| Compound | Symmetry | Functional | Result |
|---|---|---|---|
| Rb₃K₂AgF₆ | C2/m | HSE06 | computed minimum direct band gap 5.16 eV; bandgap calculated with spin–orbit coupling (SOC) 5.05 eV |
| Na₂Mg₂US₆ | C2/m | r2SCAN | energy above hull (E_hull) 56 meV per atom; cohesive energy per atom 4.13 eV/atom; ρ_calc 3.58 g/cm^3; ΔHf (incl. SOC) -1.529 eV/atom |